Computed values

| Formula | Space group | Method | Result |
|---|---|---|---|
| strontium palladium antimonide Sr2PdSb2 | C2/m | r²SCAN+rVV10 | free-carrier plasma frequency 1.85 eV; root mean square (RMS) electron velocity on the Fermi surface 3.30 ×10⁵ m/s; electrical resistivity times electron MFP 61.7 ×10⁻¹⁶ Ω m²; ωp,min 1.38 eV; maximum Drude plasma frequency 2.16 eV; ρ0λ along the best axis 40.4 ×10⁻¹⁶ Ω m² |
| Ta-Co-Ru-Ga compound TaCoRuGa | F-43m | r²SCAN | free-carrier plasma frequency 3.01 eV; root mean square (RMS) electron velocity on the Fermi surface 3.93 ×10⁵ m/s; electrical resistivity times electron MFP 22.0 ×10⁻¹⁶ Ω m² |
| La-Y-Co compound LaYCo3 | Cmcm | r²SCAN | free-carrier plasma frequency 1.15 eV; root mean square (RMS) electron velocity on the Fermi surface 1.63 ×10⁵ m/s; electrical resistivity times electron MFP 67.5 ×10⁻¹⁶ Ω m²; ωp,min 0.91 eV; maximum Drude plasma frequency 1.48 eV; ρ0λ along the best axis 41.6 ×10⁻¹⁶ Ω m² |
| Ca3NiPt8 | R-3m | r²SCAN | free-carrier plasma frequency 3.60 eV; root mean square (RMS) electron velocity on the Fermi surface 3.94 ×10⁵ m/s; electrical resistivity times electron MFP 16.8 ×10⁻¹⁶ Ω m²; ωp,min 2.30 eV; maximum Drude plasma frequency 4.10 eV; ρ0λ along the best axis 13.4 ×10⁻¹⁶ Ω m² |
| SnP15 | P-1 | r²SCAN+rVV10 | free-carrier plasma frequency 1.49 eV; root mean square (RMS) electron velocity on the Fermi surface 3.87 ×10⁵ m/s; electrical resistivity times electron MFP 89.6 ×10⁻¹⁶ Ω m²; ωp,min 0.60 eV; maximum Drude plasma frequency 2.40 eV; ρ0λ along the best axis 35.9 ×10⁻¹⁶ Ω m² |
| lanthanum tin germanide La5Sn2Ge2 | Cmce | r²SCAN | free-carrier plasma frequency 1.05 eV; root mean square (RMS) electron velocity on the Fermi surface 1.97 ×10⁵ m/s; electrical resistivity times electron MFP 101 ×10⁻¹⁶ Ω m²; ωp,min 0.65 eV; maximum Drude plasma frequency 1.26 eV; ρ0λ along the best axis 78.0 ×10⁻¹⁶ Ω m² |
| Sc-Ag-Ga compound ScAgGa2 | Cmcm | r²SCAN | free-carrier plasma frequency 4.32 eV; root mean square (RMS) electron velocity on the Fermi surface 5.77 ×10⁵ m/s; electrical resistivity times electron MFP 16.2 ×10⁻¹⁶ Ω m²; ωp,min 3.85 eV; maximum Drude plasma frequency 4.93 eV; ρ0λ along the best axis 13.1 ×10⁻¹⁶ Ω m² |
| LaYPd3 | Cmcm | r²SCAN | free-carrier plasma frequency 3.15 eV; root mean square (RMS) electron velocity on the Fermi surface 3.86 ×10⁵ m/s; electrical resistivity times electron MFP 22.1 ×10⁻¹⁶ Ω m²; ωp,min 2.48 eV; maximum Drude plasma frequency 3.80 eV; ρ0λ along the best axis 15.7 ×10⁻¹⁶ Ω m² |
| potassium copper magnesium fluoride K2Cu3MgF12 | R-3m | r²SCAN | free-carrier plasma frequency 1.19 eV; root mean square (RMS) electron velocity on the Fermi surface 1.66 ×10⁵ m/s; electrical resistivity times electron MFP 74.2 ×10⁻¹⁶ Ω m²; ωp,min 0.09 eV; maximum Drude plasma frequency 1.46 eV; ρ0λ along the best axis 49.7 ×10⁻¹⁶ Ω m² |
| Ca-Ag compound Ca2Ag3 | Cmce | r²SCAN | free-carrier plasma frequency 4.47 eV; root mean square (RMS) electron velocity on the Fermi surface 6.40 ×10⁵ m/s; electrical resistivity times electron MFP 17.0 ×10⁻¹⁶ Ω m²; ωp,min 3.68 eV; maximum Drude plasma frequency 5.44 eV; ρ0λ along the best axis 12.8 ×10⁻¹⁶ Ω m² |
| Hf-Au-In compound Hf2Au2In | P4_2/mnm | r²SCAN | free-carrier plasma frequency 2.44 eV; root mean square (RMS) electron velocity on the Fermi surface 3.54 ×10⁵ m/s; electrical resistivity times electron MFP 32.5 ×10⁻¹⁶ Ω m²; ωp,min 1.72 eV; maximum Drude plasma frequency 2.73 eV; ρ0λ along the best axis 27.3 ×10⁻¹⁶ Ω m² |
| La4CSe3 | P2/c | r²SCAN+rVV10 | free-carrier plasma frequency 2.93 eV; root mean square (RMS) electron velocity on the Fermi surface 4.57 ×10⁵ m/s; electrical resistivity times electron MFP 28.1 ×10⁻¹⁶ Ω m²; ωp,min 2.29 eV; maximum Drude plasma frequency 3.37 eV; ρ0λ along the best axis 23.2 ×10⁻¹⁶ Ω m² |
| Zr-Ir-Au-Zn compound Zr3IrAu2Zn3 | P-62m | r²SCAN | free-carrier plasma frequency 3.02 eV; root mean square (RMS) electron velocity on the Fermi surface 3.49 ×10⁵ m/s; electrical resistivity times electron MFP 21.7 ×10⁻¹⁶ Ω m²; ωp,min 2.28 eV; maximum Drude plasma frequency 4.13 eV; ρ0λ along the best axis 11.3 ×10⁻¹⁶ Ω m² |
| Ba-Sr-Au-Zn compound Ba3Sr2Au4Zn2 | P-3m1 | r²SCAN+rVV10 | free-carrier plasma frequency 2.76 eV; root mean square (RMS) electron velocity on the Fermi surface 3.97 ×10⁵ m/s; electrical resistivity times electron MFP 29.5 ×10⁻¹⁶ Ω m²; ωp,min 2.17 eV; maximum Drude plasma frequency 3.01 eV; ρ0λ along the best axis 26.6 ×10⁻¹⁶ Ω m² |
| Zr2Ir4P3 | P-62m | r²SCAN | free-carrier plasma frequency 1.12 eV; root mean square (RMS) electron velocity on the Fermi surface 2.15 ×10⁵ m/s; electrical resistivity times electron MFP 90.4 ×10⁻¹⁶ Ω m²; ωp,min 0.92 eV; maximum Drude plasma frequency 1.21 eV; ρ0λ along the best axis 79.5 ×10⁻¹⁶ Ω m² |
| Ta-Nb compound Ta3Nb7 | C2/m | r²SCAN | free-carrier plasma frequency 7.16 eV; root mean square (RMS) electron velocity on the Fermi surface 5.12 ×10⁵ m/s; electrical resistivity times electron MFP 5.30 ×10⁻¹⁶ Ω m²; ωp,min 7.09 eV; maximum Drude plasma frequency 7.20 eV; ρ0λ along the best axis 5.24 ×10⁻¹⁶ Ω m² |
| Sc-Mn-Ru compound Sc4MnRu3 | I4/mmm | r²SCAN | free-carrier plasma frequency 3.98 eV; root mean square (RMS) electron velocity on the Fermi surface 4.25 ×10⁵ m/s; electrical resistivity times electron MFP 14.4 ×10⁻¹⁶ Ω m²; ωp,min 3.28 eV; maximum Drude plasma frequency 4.29 eV; ρ0λ along the best axis 12.4 ×10⁻¹⁶ Ω m² |
| Mg-Cu-Zn compound MgCu5Zn2 | Immm | r²SCAN | free-carrier plasma frequency 7.75 eV; root mean square (RMS) electron velocity on the Fermi surface 10.2 ×10⁵ m/s; electrical resistivity times electron MFP 8.68 ×10⁻¹⁶ Ω m²; ωp,min 7.56 eV; maximum Drude plasma frequency 7.95 eV; ρ0λ along the best axis 8.37 ×10⁻¹⁶ Ω m² |
| TiTeS | P3m1 | r²SCAN+rVV10 | free-carrier plasma frequency 1.69 eV; root mean square (RMS) electron velocity on the Fermi surface 2.71 ×10⁵ m/s; electrical resistivity times electron MFP 53.4 ×10⁻¹⁶ Ω m²; ωp,min 0.54 eV; maximum Drude plasma frequency 2.04 eV; ρ0λ along the best axis 38.4 ×10⁻¹⁶ Ω m² |
| Y-Sc-Mg-Ag compound YScMgAg | F-43m | r²SCAN | free-carrier plasma frequency 4.15 eV; root mean square (RMS) electron velocity on the Fermi surface 4.17 ×10⁵ m/s; electrical resistivity times electron MFP 12.4 ×10⁻¹⁶ Ω m² |
| Sr-Rh-Ag-Sn compound Sr2Rh3AgSn4 | P-4m2 | r²SCAN | free-carrier plasma frequency 4.05 eV; root mean square (RMS) electron velocity on the Fermi surface 4.94 ×10⁵ m/s; electrical resistivity times electron MFP 15.4 ×10⁻¹⁶ Ω m²; ωp,min 2.72 eV; maximum Drude plasma frequency 4.57 eV; ρ0λ along the best axis 12.0 ×10⁻¹⁶ Ω m² |
| Zr-Co-Ga compound Zr3Co4Ga2 | C2/m | r²SCAN | free-carrier plasma frequency 2.28 eV; root mean square (RMS) electron velocity on the Fermi surface 2.14 ×10⁵ m/s; electrical resistivity times electron MFP 22.4 ×10⁻¹⁶ Ω m²; ωp,min 1.61 eV; maximum Drude plasma frequency 2.79 eV; ρ0λ along the best axis 15.7 ×10⁻¹⁶ Ω m² |
| LaCoZn | P-62m | r²SCAN | free-carrier plasma frequency 2.09 eV; root mean square (RMS) electron velocity on the Fermi surface 2.28 ×10⁵ m/s; electrical resistivity times electron MFP 29.7 ×10⁻¹⁶ Ω m²; ωp,min 1.95 eV; maximum Drude plasma frequency 2.35 eV; ρ0λ along the best axis 25.3 ×10⁻¹⁶ Ω m² |
| Ba-Rh-Cu compound Ba2RhCu | P6_3/mmc | r²SCAN+rVV10 | free-carrier plasma frequency 2.05 eV; root mean square (RMS) electron velocity on the Fermi surface 4.20 ×10⁵ m/s; electrical resistivity times electron MFP 51.5 ×10⁻¹⁶ Ω m²; ωp,min 1.79 eV; maximum Drude plasma frequency 2.49 eV; ρ0λ along the best axis 36.3 ×10⁻¹⁶ Ω m² |